Q: What does r2SCAN, with independent particles give for YAs (P63/mmc)?
A: The k (film, λ = 365 nm) is 1.59 and the film refractive index at 365 nm is 2.84.

Task: estimate the r2SCAN, with independent particles result for Sc3Os3Ge2Si (P-62m).
Answer: k (film, λ = 365 nm) 2.82 and film refractive index at 365 nm 3.83